Computed values

Al$_4$Zn$_3$Sr$_2$Si (P$\bar{4}$m2, No. 115) / r2SCAN / E$_f$: -0.29 eV atom⁻¹
NbTiN$_2$ (P4/mmm, No. 123) / r2SCAN / E$_f$: -1.52 eV atom⁻¹
Ba3PtGa3 (C2/m) / r2SCAN / E$_f$: -0.60 eV atom⁻¹
CoFe$_{15}$ (Pm$\bar{3}$m, No. 221) / r2SCAN / E$_f$: -0.03 eV atom⁻¹